First-principles data

compound, space group, method, remark, p-type limit of EF − EV [eV], n-type doping limit below the CBM [eV]
NiAs-type MgTe, P63/mmc, r2SCAN+rVV10 with HSE06 band edges, -, -0.37, -0.55
orthorhombic AgGaS2, -, r2SCAN with HSE06 band edges, -, -0.06, 0.62
ternary skutterudite Rh2Ge3Se3, -, r2SCAN with HSE06 band edges, -, -0.98, 0.21
Na6CdCl8, Fm-3m, r2SCAN with HSE06 band edges, only lower bounds, 1.07, 1.39
Zn3BeS4, I-42m, r2SCAN with HSE06 band edges, -, -0.21, 0.70
Rb2YScTe4, P2/m, r2SCAN+rVV10 with HSE06 band edges, -, -0.64, -0.80